{"formula": "YScMgAl", "sg": "F-43m", "xc": "r2SCAN", "states at the Fermi level [per eV per atom]": 0.59}
{"formula": "V3NiPt4", "sg": "Pmmm", "xc": "r2SCAN", "states at the Fermi level [per eV per atom]": 0.78}
{"formula": "Sr2Ni4SnAs3", "sg": "P-4m2", "xc": "r2SCAN", "states at the Fermi level [per eV per atom]": 0.58}
{"formula": "Hf2CoPd", "sg": "C2/m", "xc": "r2SCAN", "states at the Fermi level [per eV per atom]": 0.44}
{"formula": "YCr4Fe8", "sg": "I4/mmm", "xc": "r2SCAN", "states at the Fermi level [per eV per atom]": 0.74}
{"formula": "CsH2TeCl8", "sg": "P-1", "xc": "r2SCAN+rVV10", "states at the Fermi level [per eV per atom]": 0.70}
{"formula": "Ta4W2Al3C3", "sg": "C2/c", "xc": "r2SCAN", "states at the Fermi level [per eV per atom]": 0.30}
{"formula": "La2Cu7Al12", "sg": "P-3", "xc": "r2SCAN", "states at the Fermi level [per eV per atom]": 0.31}